Within GGA-PBEsol, Hg4TeSe3 [P-43m] is found to have a unit cell volume of 243.0 Å³, a number of formula units Z of 1 and a volume per atom of 30.38 Å³.

Tb3Ta2B10 (terbium tantalum boride) [P6/mmm] was studied in GGA-PBE, where its unit cell volume equals 161.5 Å³ and its number of formula units Z equals 1.

Within PBE+D3(BJ), TaWMo2Se8 (tantalum tungsten molybdenum selenide) [Pmm2] is found to have a unit cell volume of 241.0 Å³ and a number of formula units Z of 1.

Within r²SCAN, Pr2MgO4 (praseodymium magnesium oxide) [Pbam] is found to have a unit cell volume of 197.4 Å³ and a number of atoms in the cell of 14.

Within BLYP, rock-salt ZrS [Fm-3m] is found to have a unit cell volume (Z = 4) of 151.0 Å³.

Ni2Cu5 [C2/m] was studied in GGA-PBEsol, where its unit cell volume equals 155.1 Å³, its number of formula units Z equals 2 and its volume per atom equals 11.08 Å³.

Within SevenNet-l3i5 (machine-learned potential), ScIn2AlO6 [R3] is found to have a unit cell volume (hexagonal axes, Z = 3) of 350.3 Å³ and a volume per atom of 11.68 Å³.

SrBe2N2 (strontium beryllium nitride) [P4/mbm] was studied in r²SCAN, where its unit cell volume equals 120.0 Å³ and its number of atoms in the cell equals 10.

Within LDA, TaInSeCl4 [C2] is found to have a unit cell volume (Z = 2) of 343.1 Å³.

Zn2Si2PSb2As [C2] was studied in CHGNet 0.3.0+D3(BJ) (machine-learned potential), where its unit cell volume equals 373.1 Å³ and its number of formula units Z equals 2.

Within GGA-PBEsol, NbW3O8 (niobium tungsten oxide) [C222] is found to have a unit cell volume (Z = 2) of 261.6 Å³.

BaAuGa3 intermetallic [I4mm] was studied in HSE06, where its unit cell volume (10 atoms) equals 228.0 Å³ and its volume per atom equals 22.80 Å³.

Fr3LaBi2O6 (francium lanthanum bismuth oxide) [P-3m1] was studied in r2SCAN+rVV10, where its unit cell volume (12 atoms) equals 292.7 Å³.

Zr4Ir4Si3Ge [Pm] was studied in GGA-PBEsol, where its unit cell volume equals 191.5 Å³ and its number of formula units Z equals 1.

CdSnO3 (cadmium metastannate) [R3c] was studied in MACE-MPA-0 (machine-learned potential), where its unit cell volume (hexagonal axes, Z = 6) equals 385.3 Å³ and its volume per atom equals 12.84 Å³.

Mg2CdGeS4 [Cm] was studied in r2SCAN+rVV10, where its unit cell volume equals 301.4 Å³, its number of atoms in the cell equals 16 and its volume per atom equals 18.84 Å³.

GaBNP [Pmc2_1] was studied in LAK, where its unit cell volume equals 96.81 Å³ and its number of atoms in the cell equals 8.

VGeSn [Fdd2] was studied in GGA-PBEsol, where its unit cell volume (Z = 8) equals 403.7 Å³ and its volume per atom equals 16.82 Å³.

Ba2SiSe2S3 [Cm] was studied in GGA-PBEsol, where its unit cell volume (Z = 2) equals 438.3 Å³.

Cd3Hg2SSe4 [R3m] was studied in GGA-PBEsol, where its unit cell volume (hexagonal axes) equals 835.3 Å³, its number of formula units Z equals 3 and its volume per atom equals 27.84 Å³.

Within rigid-ion Morse (force field), SnO2 (stannic oxide) [C2/c] is found to have a unit cell volume (Z = 8) of 402.7 Å³.

Within PET-MAD-S 1.6 (machine-learned potential), β-trimagnesium diarsenide [P-3m1] is found to have a unit cell volume of 105.8 Å³ and a number of formula units Z of 1.

Within PET-OMat-S (machine-learned potential), AuNi3Sn3 intermetallic [Cm] is found to have a unit cell volume of 247.2 Å³ and a number of formula units Z of 2.

Within TM, RuGe2Al6 [P-62m] is found to have a unit cell volume (9 atoms) of 144.2 Å³ and a volume per atom of 16.03 Å³.